First-principles data

Compound  Space group  Functional  Elastic shear modulus [GPa]  Tensile modulus [GPa]
FeRbSe2  C2/c  r²SCAN+rVV10  9  24